Calculated properties

Within r2SCAN+rVV10, Ca2 Pd1 Zn2 (space group Immm, #71) is found to have a cell volume of 214.5 Å³ and a number of formula units Z of 2.
C4 Si2 Ti1 W1 (space group P3m1, #156) was studied in r2SCAN+SOC, where its unit cell volume (8 atoms) equals 92.89 Å³.